rhombohedral CuZnS2 in R3m, no. 160 / r²SCAN / bulk resistivity times mean free path along the axis where the product is largest: 24.2 ×10⁻¹⁶ Ω m²
tetragonal Pd9PtSb2 in P4/mmm, no. 123 / r²SCAN / bulk resistivity times mean free path along the axis where the product is largest: 21.5 ×10⁻¹⁶ Ω m²
rhombohedral BaYSe2 in R-3m, no. 166 / r²SCAN+rVV10 / bulk resistivity times mean free path along the axis where the product is largest: 21.3 ×10⁻¹⁶ Ω m²
orthorhombic LaY3B24 in Pmmm, no. 47 / r²SCAN / bulk resistivity times mean free path along the axis where the product is largest: 17.6 ×10⁻¹⁶ Ω m²
triclinic PdAg4Au7 in P-1, no. 2 / r²SCAN / bulk resistivity times mean free path along the axis where the product is largest: 15.9 ×10⁻¹⁶ Ω m²
tetragonal Mg2AgAu in P4/mmm, no. 123 / r²SCAN / bulk resistivity times mean free path along the axis where the product is largest: 10.3 ×10⁻¹⁶ Ω m²
tetragonal BaMgCuSn2 in I-4m2, no. 119 / r²SCAN / bulk resistivity times mean free path along the axis where the product is largest: 31.7 ×10⁻¹⁶ Ω m²
monoclinic Ta3Nb4W2 in C2/m, no. 12 / r²SCAN / bulk resistivity times mean free path along the axis where the product is largest: 7.94 ×10⁻¹⁶ Ω m²
tetragonal PbLaPaO2 in I4mm, no. 107 / r²SCAN / bulk resistivity times mean free path along the axis where the product is largest: 59.5 ×10⁻¹⁶ Ω m² / charge-current spin polarization Pj: -54 %
Mo2Ni3Si in P63/mmc / r²SCAN / bulk resistivity times mean free path along the axis where the product is largest: 22.3 ×10⁻¹⁶ Ω m²
tetragonal Mg2AgBi in P4/mmm, no. 123 / r²SCAN / bulk resistivity times mean free path along the axis where the product is largest: 12.2 ×10⁻¹⁶ Ω m²
tetragonal Ba4SnBi in I41/amd, no. 141 / r²SCAN / bulk resistivity times mean free path along the axis where the product is largest: 75.0 ×10⁻¹⁶ Ω m² / charge-current spin polarization Pj: 98 %